PBEsol+DMFT run on vanadium phosphide (VP) (P6_3/mmc, hexagonal), B4-type starting model finished: electronic specific heat coefficient = 5.310 mJ/(mol K²)
PBEsol+DMFT run on Y-Cr-Ga compound YCr2Ga2 (I4/mmm, tetragonal) finished: electronic specific heat coefficient = 27.395 mJ/(mol K²)
PBEsol+DMFT run on zirconium iron boride (ZrFe2B4) (Immm, orthorhombic), at the lattice parameters of TaFe2B4 finished: electronic specific heat coefficient = 28.805 mJ/(mol K²)
PBEsol+DMFT run on ZrTiSe3Te (Cm), at 1.5 GPa finished: electronic specific heat coefficient = 2.604 mJ/(mol K²)
PBEsol+DMFT run on samarium ruthenium germanide (SmRuGe) (P4/nmm, tetragonal), (100) facet, thickness t = 4.3 Å finished: electronic specific heat coefficient = 9.126 mJ/(mol K²)
PBEsol+DMFT run on Ag-Pt-Ni compound Ag5Pt4Ni (Pmmm, orthorhombic), at the lattice parameters of Co5Pt4Ni finished: electronic specific heat coefficient = 17.24 mJ/(mol K²)
PBEsol+DMFT run on tungsten vanadium silicide (W3VSi4) (Pmmm, orthorhombic) finished: electronic specific heat coefficient = 13.512 mJ/(mol K²)
PBEsol+DMFT run on Mg-Ir-Ni-Ga compound MgIrNiGa (I-4m2, tetragonal) finished: electronic specific heat coefficient = 5.028 mJ/(mol K²)
PBEsol+DMFT run on titanium vanadium silicide (Ti2VSi3) (Amm2, orthorhombic) finished: electronic specific heat coefficient = 12.144 mJ/(mol K²)
PBEsol+DMFT run on W-Ti compound W3Ti (Fm-3m, cubic) finished: electronic specific heat coefficient = 7.908 mJ/(mol K²)
PBEsol+DMFT run on Ni-Au-Zn-Cu compound Ni6Au3Zn2Cu (C2/m, monoclinic) finished: electronic specific heat coefficient = 81.14 mJ/(mol K²)
PBEsol+DMFT run on ScHf2Fe9 (R-3m) finished: electronic specific heat coefficient = 161.5 mJ/(mol K²)
PBEsol+DMFT run on lanthanum copper nickel phosphide (LaCuNiP2) (I-4m2, tetragonal) finished: electronic specific heat coefficient = 5.980 mJ/(mol K²)
PBEsol+DMFT run on Fe-Co-Ni compound FeCo3Ni3 (R3m, rhombohedral) finished: electronic specific heat coefficient = 107.73 mJ/(mol K²)
PBEsol+DMFT run on potassium ruthenium oxide (KRuO3) (R-3, rhombohedral), biaxially strained by +1.5% in the (0001) plane finished: electronic specific heat coefficient = 6.585 mJ/(mol K²)
PBEsol+DMFT run on CaNiGa6 (P4/mmm) finished: electronic specific heat coefficient = 5.024 mJ/(mol K²)